{"compound": "NaUO2F2", "space_group": "P21/c, no. 14", "method": "r²SCAN+U", "total magnetic moment [μB/formula unit]": 0.00}